tetragonal Au4 Cu1 Si1 [P4/mmm]; r²SCAN; conventional cell volume 105.8 Å³; number of atoms in the cell 6
trigonal Ge2 P2 Te1 [P$\bar{3}$m1]; PBE+D3(BJ); unit-cell volume (5 atoms) 113.0 Å³
cubic Be3 Cd1 Se4 [P$\bar{4}$3m]; r²SCAN; unit cell volume 159.3 Å³; number of atoms in the cell 8
trigonal Ba3 O9 Sr1 Ta2 [P$\bar{3}$m1]; PBEsol; cell volume 231.3 Å³; number of atoms in the cell 15; volume per atom 15.42 Å³
rhombohedral Co1 Pd6 Pt1 [R$\bar{3}$m]; EAM (force field); unit cell volume (hexagonal axes) 351.9 Å³; number of atoms in the cell 24
orthorhombic Cd1 Mg3 Zn1 [Imm2]; rMS-RPBEl; unit cell volume (10 atoms) 214.3 Å³
rhombohedral Rb$_2$O (rubidium(I) oxide) [R$\bar{3}$m]; HSE06; conventional cell volume (hexagonal axes, 18 atoms) 578.2 Å³
orthorhombic B6 Cr5 Si2 [Amm2]; r²SCAN; unit-cell volume (26 atoms) 237.6 Å³
tetragonal Bi1 K1 Sr1 [P4/nmm]; r2SCAN+rVV10; unit cell volume 270.2 Å³; number of formula units Z 2
LiTlO [R-3m]; vdW-DF3-opt1; cell volume (hexagonal axes) 272.9 Å³; number of formula units Z 6; volume per atom 15.16 Å³
monoclinic Ca4 F4 S1 Se1 [C2/m]; r²SCAN; unit cell volume 357.0 Å³; number of formula units Z 2
monoclinic Ge1 Si3 Ti4 [C2/m]; r²SCAN; cell volume 236.6 Å³; number of atoms in the cell 16; volume per atom 14.79 Å³
tetragonal Mg1 O2 Zn1 [P4/mmm]; PET-MAD-S 1.6 (machine-learned potential); unit-cell volume (4 atoms) 38.09 Å³
Ba9Nb5Mo7O36 [C2]; PBEsol; unit cell volume 1523 Å³; number of formula units Z 2
hexagonal As3 Cs4 Ni6 Sb3 [P$\bar{6}$m2]; r2SCAN+rVV10; conventional cell volume 425.3 Å³; number of formula units Z 1
monoclinic S10 Sn1 Ti4 [C2/m]; rev-vdW-DF2; volume of the unit cell 596.2 Å³; number of atoms in the cell 30